DFT results

| Compound | Symmetry | System | Functional | Result |
|---|---|---|---|---|
| Ba2MgGe2O7 | P-421m | at 600 K | r2SCAN | frequency below which heat is carried in 100 nm grains (50%) 48 cm-1; frequency below which heat is carried in 100 nm grains (90%) 364 cm-1 |
| Ba2Ca2Cu3HgO8 | P4/mmm | at 600 K | r2SCAN | frequency below which heat is carried in 100 nm grains (50%) 136 cm-1; frequency below which heat is carried in 100 nm grains (90%) 460 cm-1 |
| monoclinic PrKSiS₄ | P2₁, No. 4 | absolute temperature 300 K | r2SCAN+rVV10 | frequency below which heat is carried in 100 nm grains (50%) 39 cm-1; frequency below which heat is carried in 100 nm grains (90%) 193 cm-1 |
| tetragonal InMn₂CuSe₄ | I4̄2m, No. 121 | absolute temperature 300 K | r2SCAN+rVV10 | frequency below which heat is carried in 100 nm grains (50%) 40 cm-1; frequency below which heat is carried in 100 nm grains (90%) 92 cm-1 |
| monoclinic FeNa₂F₅ | C2/c, No. 15 | absolute temperature 300 K | r2SCAN+U | frequency below which heat is carried in 100 nm grains (50%) 52 cm-1; frequency below which heat is carried in 100 nm grains (90%) 276 cm-1 |
| orthorhombic FePS | Pmn2₁, No. 31 | absolute temperature 300 K | r2SCAN | frequency below which heat is carried in 100 nm grains (50%) 184 cm-1; frequency below which heat is carried in 100 nm grains (90%) 299 cm-1 |
| InAl(BO3)2 | R-3 | at 600 K | r2SCAN | frequency below which heat is carried in 100 nm grains (50%) 124 cm-1; frequency below which heat is carried in 100 nm grains (90%) 383 cm-1 |
| hexagonal beryllium sulfide | P6₃mc, No. 186 | absolute temperature 300 K | r2SCAN | frequency below which heat is carried in 100 nm grains (50%) 201 cm-1; frequency below which heat is carried in 100 nm grains (90%) 287 cm-1 |
| orthorhombic SnGaZnSb₃ | Imm2, No. 44 | absolute temperature 300 K | r2SCAN+rVV10 | frequency below which heat is carried in 100 nm grains (50%) 50 cm-1; frequency below which heat is carried in 100 nm grains (90%) 102 cm-1 |
| orthorhombic Ti₂CaBaO₆ | Amm2, No. 38 | absolute temperature 300 K | r2SCAN | frequency below which heat is carried in 100 nm grains (50%) 95 cm-1; frequency below which heat is carried in 100 nm grains (90%) 379 cm-1 |
| tetragonal In₂Pr₂BaO₇ | P4₂/mnm, No. 136 | absolute temperature 300 K | r2SCAN | frequency below which heat is carried in 100 nm grains (50%) 57 cm-1; frequency below which heat is carried in 100 nm grains (90%) 227 cm-1 |
| mercury pyroantimonate pyrochlore | - | absolute temperature 600 K | r2SCAN | frequency below which heat is carried in 100 nm grains (50%) 77 cm-1; frequency below which heat is carried in 100 nm grains (90%) 355 cm-1 |
| triclinic BiNiO₅As | P1̄, No. 2 | absolute temperature 300 K | r2SCAN+U | frequency below which heat is carried in 100 nm grains (50%) 53 cm-1; frequency below which heat is carried in 100 nm grains (90%) 182 cm-1 |
| triclinic AgNiS₂O₈ | P1̄, No. 2 | absolute temperature 300 K | r2SCAN+U | frequency below which heat is carried in 100 nm grains (90%) 195 cm-1 |
| tetragonal NaI₃O₈ | P4̄, No. 81 | absolute temperature 300 K | r2SCAN | frequency below which heat is carried in 100 nm grains (50%) 32 cm-1; frequency below which heat is carried in 100 nm grains (90%) 177 cm-1 |
| monoclinic CuTlPO₄ | C2/c, No. 15 | absolute temperature 300 K | r2SCAN | frequency below which heat is carried in 100 nm grains (50%) 81 cm-1; frequency below which heat is carried in 100 nm grains (90%) 325 cm-1 |
| rhombohedral NiMgO₂ | R3̄m, No. 166 | absolute temperature 300 K | r2SCAN+U | frequency below which heat is carried in 100 nm grains (50%) 182 cm-1; frequency below which heat is carried in 100 nm grains (90%) 387 cm-1 |
| monoclinic AlCaSiO₄F | C2/c, No. 15 | absolute temperature 600 K | r2SCAN | frequency below which heat is carried in 100 nm grains (50%) 156 cm-1; frequency below which heat is carried in 100 nm grains (90%) 469 cm-1 |
| monoclinic AuAgTeS₃ | P2₁/m, No. 11 | absolute temperature 300 K | r2SCAN | frequency below which heat is carried in 100 nm grains (50%) 31 cm-1; frequency below which heat is carried in 100 nm grains (90%) 92 cm-1 |
| orthorhombic Y₂SrSe₄ | Cmcm, No. 63 | absolute temperature 300 K | r2SCAN+rVV10 | frequency below which heat is carried in 100 nm grains (50%) 66 cm-1; frequency below which heat is carried in 100 nm grains (90%) 176 cm-1 |
| cubic calcium indate | Fd3̄m, No. 227 | absolute temperature 600 K | r2SCAN | frequency below which heat is carried in 100 nm grains (50%) 70 cm-1; frequency below which heat is carried in 100 nm grains (90%) 208 cm-1 |
| tetragonal lanthanum oxyfluoride | P4/nmm, No. 129 | absolute temperature 300 K | r2SCAN | frequency below which heat is carried in 100 nm grains (50%) 109 cm-1; frequency below which heat is carried in 100 nm grains (90%) 334 cm-1 |
| monoclinic yttrium zirconate | C2/m, No. 12 | absolute temperature 300 K | r2SCAN | frequency below which heat is carried in 100 nm grains (50%) 66 cm-1; frequency below which heat is carried in 100 nm grains (90%) 345 cm-1 |
| CuMgO2 | Cmme | at 300 K | r2SCAN | frequency below which heat is carried in 100 nm grains (50%) 145 cm-1; frequency below which heat is carried in 100 nm grains (90%) 350 cm-1 |